- mullite-type Al5O6(BO3): HSE06 unit cell volume 654.6 Å³, number of atoms in the cell 60
- WMoTe4 (P-6m2, No. 187): HSE06+D3 unit cell volume 137.9 Å³, number of formula units Z 1